compound & space group & method & result \\
\hline
In2TaNbO8 & P2, #3 & PBEsol & unit cell volume 145.0 Å³; number of formula units Z 1 \\
Cs2Te3 & Cmc21 & r²SCAN+rVV10 & cell volume (Z = 4) 892.2 Å³; volume per atom 44.61 Å³ \\
Co2NiCu5 & R-3m, #166 & r²SCAN & cell volume V (hexagonal axes, 24 atoms) 267.8 Å³ \\
SrZnGa3 & Fmm2, #42 & r²SCAN & unit cell volume (20 atoms) 409.8 Å³; volume per atom 20.49 Å³ \\
InGaP2 & P4/mmm, #123 & PBEsol & volume of the conventional unit cell 74.18 Å³; number of formula units Z 1 \\
Heusler Ni2VAl & - & PBEsol & cell volume (Z = 4) 188.2 Å³; volume per atom 11.76 Å³ \\
NaBiTi2O6 & Pm, #6 & PBEsol & cell volume 230.8 Å³; number of atoms in the cell 20 \\
Cu2Ni2O5 & C2/m & r²SCAN+U & unit cell volume 171.7 Å³; number of formula units Z 2 \\
K7RbPd4S4Se4 & P1, #1 & MACE-MPA-0+D3(BJ) (machine-learned potential) & volume of the conventional unit cell (20 atoms) 502.2 Å³ \\
TlCuMn2Cl6 & C2/c & r²SCAN+U+rVV10 & cell volume (40 atoms) 1064 Å³ \\
Li2NpN2 & P-3m1 & r²SCAN & unit-cell volume (Z = 1) 58.40 Å³; volume per atom 11.68 Å³ \\
rock-salt ScN & Fm-3m & LDA & conventional cell volume 86.55 Å³; number of formula units Z 4 \\